DFT results

* Au3NbTe4 [P-43m], interstitial H: r2SCAN+rVV10 with HSE06 band edges emission linewidth at 300 K for electron capture by the +1 charge state 0.39 eV